Co2FeSi in Fm-3m, dilute Bi solute by r²SCAN (remark: it replaces Si) → ΔH_sol at saturation 3.21 eV, solute misfit volume 14.1 Å³ per solute atom
monoclinic MoTi5N6 in C2/m, dilute solid solution of tantalum by r²SCAN (remark: it replaces Mo) → ΔH_sol at saturation 0.04 eV, solute misfit volume 1.8 Å³ per solute atom
C54 titanium disilicide, dilute solid solution of selenium by r²SCAN (remark: it replaces Si) → ΔH_sol at saturation 1.35 eV, solute misfit volume 3.2 Å³ per solute atom
L10 NiCu in P4/mmm, dilute Si solute by r²SCAN (remark: it replaces Cu) → ΔH_sol at saturation -0.07 eV, solute misfit volume -0.9 Å³ per solute atom
hexagonal molybdenum mononitride in P6_3/mmc, dilute solid solution of nickel by r²SCAN (remark: it replaces Mo) → ΔH_sol at saturation 1.30 eV, solute misfit volume -2.0 Å³ per solute atom
tetragonal NbSiAs in P4/nmm, dilute solid solution of cobalt by r²SCAN (remark: it replaces Si) → ΔH_sol at saturation 1.62 eV, solute misfit volume -1.6 Å³ per solute atom, μ_solute 1.2 μ_B